{"formula": "Ga₂AlB₂N₅", "sg": "Imm2", "xc": "optB88-vdW", "unit-cell volume [Å³]": 181.0, "number of atoms in the cell": 20}
{"formula": "CsLuGaF₇", "sg": "P4mm", "xc": "r²SCAN", "unit-cell volume (Z = 1) [Å³]": 179.2, "volume per atom [Å³]": 17.92}
{"formula": "AgInTe₂", "sg": "C2", "xc": "r²SCAN", "unit-cell volume (8 atoms) [Å³]": 272.4}
{"formula": "Ni₃B", "sg": "R3̄c", "xc": "SevenNet-l3i5 (machine-learned potential)", "unit-cell volume (hexagonal axes) [Å³]": 235.8, "number of formula units Z": 6}
{"formula": "BaSrPt", "sg": "F4̄3m", "xc": "GGA-PBEsol", "unit-cell volume (Z = 4) [Å³]": 411.3}
{"formula": "CuAu-ordered InGaP₂", "xc": "r²SCAN", "unit-cell volume [Å³]": 91.49, "number of formula units Z": 1}
{"formula": "CuGeSiP₃", "sg": "Cm", "xc": "r²SCAN", "unit-cell volume [Å³]": 221.6, "number of formula units Z": 2, "volume per atom [Å³]": 18.47}
{"formula": "HgSnF₆", "sg": "R3̄", "xc": "PET-OMat-S (machine-learned potential)", "unit-cell volume (hexagonal axes, Z = 3) [Å³]": 406.1, "volume per atom [Å³]": 16.92}
{"formula": "Fe₂(SeO₃)₃", "sg": "P6₃/m", "xc": "optB86b-vdW", "unit-cell volume [Å³]": 393.4, "number of formula units Z": 2}
{"formula": "L12 YIn₃", "xc": "GGA-PBE", "unit-cell volume [Å³]": 100.8, "number of atoms in the cell": 4}
{"formula": "PtBi2", "sg": "P31m", "xc": "GGA-PBE", "unit-cell volume (Z = 3) [Å³]": 243.8}
{"formula": "Rb₂Te₃", "sg": "Pnma", "xc": "r²SCAN+rVV10", "unit-cell volume (Z = 4) [Å³]": 799.2, "volume per atom [Å³]": 39.96}
{"formula": "CaLaGaGe", "sg": "Amm2", "xc": "PET-OMat-S (machine-learned potential)", "unit-cell volume (8 atoms) [Å³]": 214.3, "volume per atom [Å³]": 26.79}
{"formula": "CoPdAgIn", "sg": "Pmmm", "xc": "optB88-vdW", "remark": "doubtful: it relaxed to a cell whose proportions differ from the given one's by over 8%", "unit-cell volume [Å³]": 64.11, "number of atoms in the cell": 4}
{"formula": "SbGa2Al2N5", "sg": "R3m", "xc": "HSE", "unit-cell volume (hexagonal axes) [Å³]": 356.3, "number of atoms in the cell": 30, "volume per atom [Å³]": 11.88}
{"formula": "TiRh₂Pd", "sg": "P4/mmm", "xc": "PET-OMat-S (machine-learned potential)", "unit-cell volume [Å³]": 57.94, "number of atoms in the cell": 4}
{"formula": "CdSiO₃", "sg": "R32", "xc": "MACE-MPA-0+D3(BJ) (machine-learned potential)", "unit-cell volume (hexagonal axes, 30 atoms) [Å³]": 308.6}
{"formula": "SrCaSnGeSe₄", "sg": "P2/m", "xc": "GGA-PBEsol", "remark": "doubtful: it relaxed to a cell whose proportions differ from the given one's by over 8%", "unit-cell volume (8 atoms) [Å³]": 210.1}
{"formula": "Nb₃W₃Mo₂", "sg": "Immm", "xc": "r²SCAN+D3(BJ)-ATM", "unit-cell volume (16 atoms) [Å³]": 261.7, "volume per atom [Å³]": 16.36}
{"formula": "ZrAl₆", "sg": "C2/m", "xc": "r²SCAN", "unit-cell volume [Å³]": 242.4, "number of formula units Z": 2}
{"formula": "BaAu2S2", "sg": "I4/mmm", "xc": "r²SCAN", "unit-cell volume (Z = 2) [Å³]": 224.5}
{"formula": "FeNi₅", "sg": "P6₃22", "xc": "r²SCAN", "unit-cell volume (Z = 2) [Å³]": 128.8}
{"formula": "Cs₂PbCl₂At₂", "sg": "I4/mmm", "xc": "BEEF-vdW", "unit-cell volume (Z = 2) [Å³]": 687.2}
{"formula": "SrCaO₂", "sg": "P4/mmm", "xc": "MS-B86bl", "unit-cell volume (4 atoms) [Å³]": 64.89}